Formula  Space group  System  Theory  Remark  Result
Y2Pd  I4/mmm  -  DFT-r2SCAN  -  Y-4d N(E_F) per eV per Y atom 0.70; Pd-4d N(E_F) per eV per Pd atom 0.15
Ca5Sn3F  I4/mcm  -  DFT-r2SCAN  -  total m_s (with SOC) 0.57 μB per formula unit
Hg3Al2Se6  R3  -  PBEsol0  -  calculated direct band gap 1.975 eV
Si3B2N6  I-43m  -  DD-r2SCANH  -  calculated E_gap 6.38 eV
SiCaMgOxNy glass (Si:Ca:Mg = 60:29:11, O:N = 47:53)  -  -  r2SCAN with HSE06's shift  a learned potential made the glass  calculated Tauc gap 4.822 eV; real part of the refractive index at 633 nm 1.844
La2Zn2In  P4/mbm  -  DFT-r2SCAN  -  maximum ρλ over the transport axes 19.1 ×10⁻¹⁶ Ω m²; spin polarization P of the electric current -11 %
ZrMoGe  Pnma  -  DFT-r2SCAN  -  linear strain along a (%) per 1% increase in volume 0.30; percentage b-axis strain at 1% volumetric strain 0.41; percent change in lattice parameter c per 1% change in volume 0.29
Ti3Cu2  I4/mmm  -  HSE03  -  lowest Γ-point phonon frequency excluding acoustic modes (imaginary reported as negative) 154.2 cm^-1
In6Ga2N  Fm-3m  at the lattice parameters of Sc6Ga2N  DFT (LDA)  doubtful  electronic density of states near the Fermi level (within about 0.2 eV) 0.289 states/eV per atom
WSBr4  P-1  at the lattice parameters of WSCl4  r2SCAN+D3(BJ)  -  median optical excitation energy 3.440 eV
HfB12  Fm-3m  neutral v_Hf, Hf-rich regime  DFT-r2SCAN  -  ΔE_f without atomic relaxation 4.49 eV
film of SnO (001) (P4/nmm) on InP (100) (F-43m)  -  -  r2SCAN+rVV10 with HSE06 band edges  -  valence-band edge of SnO above that of InP 0.71 eV; conduction-band edge of SnO above that of InP -0.43 eV
ZrRuNiAl  F-43m  -  DFT-HSE06  -  volume 14.7 Å³ per atom
La2RhCu2  Cmcm  (010) face  RPBE  -  RPBE molecular adsorption energy of N2 -0.21 eV
Pb5Bi4  C2/m  (112) surface  r2SCAN+rVV10  -  work function φ 4.04 eV
PtZn2  Pnma  -  DFT-r2SCAN  -  absorption cross section per particle volume (C_abs/V) for a small sphere immersed in water, 400 to 700 nm 23 μm²/μm³; absorption cross section per particle volume (C_abs/V) for a small sphere immersed in water, 700 to 1350 nm 3.1 μm²/μm³
Y2Pd3Ga5  Cmc21  -  DFT-r2SCAN  -  maximum ρλ over the transport axes 50.1 ×10⁻¹⁶ Ω m²
Sc4GaC2Bi  P-6m2  (11-20) face, 8.4 Å thick  DFT-r2SCAN  -  average distance from each atom to its closest neighbor 2.338 Å; height difference between the highest and lowest nuclei in the film 6.978 Å; minimum interatomic distance 2.135 Å
TlAgI2  I4/mcm  -  GW (G₀W₀@r2SCAN)  -  calculated E_gap 2.71 eV
V2CuAu  P4mm  -  DFT-r2SCAN  -  maximum ρλ over the transport axes 93.0 ×10⁻¹⁶ Ω m²; spin polarization P of the electric current 4 %
Ti5ZnAl2  I4/mmm  -  DFT-r2SCAN  -  volume 16.1 Å³ per atom
Na6MnTe4  P63mc  absolute temperature 300 K  r2SCAN+rVV10  -  upper cut-off frequency enclosing 50% of the integrated spectral thermal conductivity κ(ω) 24 cm^-1; upper cut-off frequency enclosing 90% of the integrated spectral thermal conductivity κ(ω) 60 cm^-1
CsLiAg2Br4  I222  -  DFT-HSE06  -  calculated smallest direct gap 4.00 eV; calculated energy gap including spin-orbit interaction 2.92 eV
NbRu (101) (P4/mmm) deposited on MgB4 (101) (Pnma)  -  -  r2SCAN+rVV10 with HSE06 band edges  this method failed a lab check: a barrier's change between two metals on one substrate  n-type Schottky barrier 0.43 eV; p-type Schottky barrier 0.24 eV